compound & space group & case & method & remark & result \\
\hline
MnK$_{3}$Br$_{5}$ & #140 & - & r2SCAN + SOC & - & magnetic anisotropy constant K -0.051 MJ/m³; MAE -0.091 meV per magnetic atom \\
amorphous GeO$_{2}$ on top of GaN & - & - & r2SCAN with hybrid band edges & a learned potential made the glass & hole barrier height 2.41 eV \\
Fm-3m CaF2(111) on P63/mmc BN(0001) & - & - & r2SCAN+rVV10 & - & ideal work of separation 0.279 J/m2; minimum distance across the interface d$_{min}$ 2.92 Å; interface dipole 0.312 eV \\
Cs2UBr6 & Fm-3m & (111) surface, 6.4 Å film & PBEsol & - & γ$_{surf}$ 0.05 J/m2 \\
Rh$_{2}$NdB$_{2}$C & #139 & - & r2SCAN & metallic, and in good metals electrons carry most of the heat & Pugh's ratio B/G 3.17; longitudinal speed of sound 5.91 km/s; transverse elastic wave velocity v$_{t}$ 2.79 km/s; Debye sound velocity v$_{D}$ 3.13 km/s; Debye temperature (Θ$_{D}$) 400 K; κ$_{L}$,min 1.2 W m⁻¹ K⁻¹ \\
TiInSe$_{2}$ & #166 & - & r2SCAN & - & magnetization 0.023 T; degree of spin polarisation at the Fermi energy 21 % \\
GaF3 & R-3c & S on F's site, in the growth that favours it most & r2SCAN with HSE06 band edges & further charges may be stable & ΔH$_{f}$ (E$_{F}$ = E$_{VBM}$ + E$_{g}$/2) 2.40 eV \\
Mg8IrSn2 & Immm & - & r2SCAN & - & N_5d(E$_{F}$) of Ir in states/(eV·Ir atom) 0.17; N_5s(E$_{F}$) of Sn in states/(eV·Sn atom) 0.035; N_5p(E$_{F}$) of Sn in states/(eV·Sn atom) 0.46 \\